Simulation summary

When PtTeSe [P21/m] is calculated with r²SCAN+D4, the net magnetic moment is 0.00 μB/formula unit.